DFT results

Calculations on AlRuPdIn (F-43m) with PBEsol yield a cell volume (Z = 4) of 241.9 Å³. With PBEsol, we obtain for trigonal ZnCoTe2 (P3m1) a unit cell volume (Z = 1) of 101.3 Å³ and a volume per atom of 25.32 Å³. Calculations on tetragonal Al5CuRu5Nb (I-4m2) with HSEsol+SOC yield a volume of the conventional unit cell (Z = 2) of 319.4 Å³. With LAK, we obtain for damiaoite (In2Pt) a unit cell volume (12 atoms) of 278.9 Å³.